First-principles data

DFT-r2SCAN run on cubic Cs₂KRhCl₆ (Fm-3m) finished: static dielectric constant ε0 = 6.4
r2SCAN and HSE06 run on tetragonal Gd₂MoO₆ (I4₁/acd) finished: static dielectric constant ε0 = 15.4